DFT results

r2SCAN+rVV10 predicts that HI in P213 has a total magnetic moment per atom of 0.00 Bohr magnetons per atom.
r2SCAN predicts that LiMoO3 in Pnma (remark: the magnetic order is undecided) has a total magnetic moment per atom of 0.00 Bohr magnetons per atom.
r2SCAN predicts that Li2MgGeO4 in P4122 has a total magnetic moment per atom of 0.00 Bohr magnetons per atom.
r2SCAN gives K2FeO3F in P-3m1 (remark: the magnetic order is undecided) a total magnetic moment per atom of 0.00 Bohr magnetons per atom.